Simulation summary

According to r2SCAN, GaAgTe₂ in P-4m2 has a minimum optical phonon frequency ω_min at the Γ point (imaginary modes negative) of 39.78 cm^-1, a directionally averaged linear coefficient of thermal expansion (CTE) at 300 K of 7.937 10⁻⁶/K, a Grüneisen parameter at 300 K of 0.841, an isobaric heat capacity at 300 K of 97.36 J/(mol K) and an absolute entropy at 298.15 K of 179.60 J/(mol K). When GaAgTe2 (I-42d) is measured, the linear thermal expansion coefficient is 4.2 10⁻⁶/K and the standard entropy is 186.8 J/(mol K) (298 K, EMF).